Simulation summary

compound  symmetry  theory  result
intermetallic Ti3Sn2  R-3m, no. 166  r2SCAN meta-GGA  cell volume V (hexagonal axes) 635.4 Å³; number of formula units Z 6; volume per atom 21.18 Å³
Sr2Cd2SiGe  P4mm, no. 99  DFT (PBEsol)  volume of the conventional unit cell 150.7 Å³; number of atoms in the cell 6
molybdenum boride (Mo3B4)  Immm, no. 71  PET-OMat-S (machine-learned potential)  unit cell volume 135.6 Å³; number of formula units Z 2
barium iron tin oxide (Ba3Fe2SnO9)  P-3m1, no. 164  MACE-MPA-0 (machine-learned potential)  unit-cell volume 205.2 Å³; number of atoms in the cell 15; volume per atom 13.68 Å³
intermetallic CaGdPt2  Fm-3m, no. 225  r2SCAN meta-GGA  volume of the conventional unit cell (16 atoms) 338.2 Å³; volume per atom 21.14 Å³
scandium tungsten phosphide (ScWP2)  P1, no. 1  r2SCAN+rVV10  cell volume V (Z = 19) 1271 Å³
potassium copper chloride (K2CuCl3)  I4/mmm, no. 139  DFT (PBEsol)  conventional cell volume 309.2 Å³; number of atoms in the cell 12
RbLiGeF6  P312  r2SCAN+D3(BJ)  unit cell volume (9 atoms) 136.5 Å³